Calculated properties

[HSE06+D3] zirconium triselenide (P21/m): volume of the unit cell (Z = 2) = 193.4 Å³
[DFT-r2SCAN] β-molybdenum diboride: volume of the unit cell (hexagonal axes, Z = 6) = 164.2 Å³, volume per atom = 9.120 Å³
[PBE+D4] Al3PAsSb (Cm): volume of the unit cell (12 atoms) = 285.6 Å³
[GAM] Sr2RhGa (R3m): volume of the unit cell (hexagonal axes, 12 atoms) = 399.4 Å³
[rigid-ion Morse (force field)] brookite titania (Pbca): volume of the unit cell (Z = 8) = 259.5 Å³, volume per atom = 10.81 Å³
[PET-MAD-S 1.6 (machine-learned potential)] Y3Sc3AsS5 (Cm): volume of the unit cell = 479.2 Å³, number of formula units Z = 2
[DFT-PBEsol] VRuMn2 (P4/mmm) (remark: not the ground state): volume of the unit cell = 48.27 Å³, number of formula units Z = 1, volume per atom = 12.07 Å³
[DFT-r2SCAN] CuScSe2 (C2/m): volume of the unit cell = 332.2 Å³, number of formula units Z = 4
[DFT-PBEsol] In2Ga4P3As3 (Cm): volume of the unit cell (Z = 2) = 558.2 Å³, volume per atom = 23.26 Å³
[DFT-r2SCAN] WCo2Ag (P4/mmm): volume of the unit cell (4 atoms) = 51.93 Å³
[DFT-HSE06] ZrSn2O6 (Pnnm): volume of the unit cell (18 atoms) = 221.2 Å³
[DFT-r2SCAN] κ-Fe3AlC (remark: doubtful): volume of the unit cell (Z = 1) = 54.56 Å³